Crystal & Symmetry & Functional & Result \\
\hline
Ta$_{16}$S$_{31}$ & R3m & r²SCAN & conventional cell volume (hexagonal axes) 2984 Å³; number of atoms in the cell 141 \\
GaSeH & P1 & r2SCAN+D3(BJ) & cell volume (6 atoms) 126.8 Å³; volume per atom 21.13 Å³ \\
Al$_{2}$BP$_{3}$ & P3m1 & PET-OMat-S (machine-learned potential) & unit-cell volume 106.8 Å³; number of formula units Z 1 \\
Nb & Im-3m & MS2 & cell volume V (2 atoms) 35.60 Å³ \\